DFT results

## rubidium bromide [R3m], constrained to the RbCl lattice
r2SCAN+D3(BJ)-ATM results
orientationally averaged effective hole mass (harmonic average): 1.248 mₑ

## Se2S [P21], (001)-plane biaxial strain: -3.6%
MN15-L results
orientationally averaged effective hole mass (harmonic average): 1.095 mₑ

## C4O2S4 [P21/c], at 1.5 GPa
rVV10 results
orientationally averaged effective hole mass (harmonic average): 2.354 mₑ

## perfluoromethane phase II, at p = 1.5 GPa
rVV10 results
remark: doubtful: two programs disagree under rVV10
orientationally averaged effective hole mass (harmonic average): 6.413 mₑ

## post-perovskite CaPtO3, +2.25% shear deformation between [100] and [010]
PBEsol results
remark: doubtful
orientationally averaged effective hole mass (harmonic average): 1.980 mₑ

## AuCuBi2O2S2 [P-4m2]
v2-sregTM results
orientationally averaged effective hole mass (harmonic average): 0.493 mₑ
median ħω of optical transitions: 4.062 eV

## YScAl2N4 [C2/m]
LMBJ results
orientationally averaged effective hole mass (harmonic average): 0.549 mₑ

## CaAsP2 [P-1]
GLLB-SC results
orientationally averaged effective hole mass (harmonic average): 0.513 mₑ

## carbon dioxide [C2/c], at p = 1.5 GPa
rVV10 results
orientationally averaged effective hole mass (harmonic average): 2.733 mₑ

## BaSn2O3 [Imma]
LAK results
orientationally averaged effective hole mass (harmonic average): 0.397 mₑ

## YNbO4 [P2/c]
r2SCAN results
orientationally averaged effective hole mass (harmonic average): 1.776 mₑ

## C7H3F2N [P21/m]
rVV10 results
remark: doubtful
orientationally averaged effective hole mass (harmonic average): 3.042 mₑ

## Ac2SiI2 [P-3m1], (0001)-plane biaxial strain: -1%
rev-vdW-DF2 results
remark: doubtful: the gap is so narrow that the bands may be inverted
orientationally averaged effective hole mass (harmonic average): 0.357 mₑ

## rhombohedral Lu6MoO12, under uniaxial strain of -2% in the [0001] direction
PBEsol results
orientationally averaged effective hole mass (harmonic average): 2.019 mₑ
E(ε) − E(0): 3.992 meV/atom
uniaxial stress (tension positive): -4.891 GPa

## LaLuV2O8 [P2/c], 2 + 2 superlattice
r2SCAN results
remark: doubtful
orientationally averaged effective hole mass (harmonic average): 5.005 mₑ

## SrCdC2N4 [R-3m], 1:1 superlattice
MGGAC results
remark: doubtful
orientationally averaged effective hole mass (harmonic average): 0.973 mₑ

## YSc2In2N5 [R3m], under uniaxial strain of +0.5% in the [0001] direction
PBEsol results
orientationally averaged effective hole mass (harmonic average): 0.411 mₑ
E(ε) − E(0): 0.275 meV/atom
uniaxial stress (tension positive): 1.607 GPa

## SrMg5Sb4 [P-3m1]
LDA results
orientationally averaged effective hole mass (harmonic average): 0.191 mₑ

## In2Ga2STeSe2 [Pm]
r2SCAN+D3(BJ) results
orientationally averaged effective hole mass (harmonic average): 0.324 mₑ
maximum zone-centre vibrational frequency of the computational cell: 299.6 cm⁻¹
enthalpy of mixing ΔH_mix from the Pm end members In2Ga2SSe3 and In2Ga2STe3: 8.540 meV/atom

## Ag3TeS3F [R3m]
TASK results
orientationally averaged effective hole mass (harmonic average): 0.669 mₑ

## Y3TaS7 [Cmcm]
r2SCAN+D3(BJ) results
orientationally averaged effective hole mass (harmonic average): 0.816 mₑ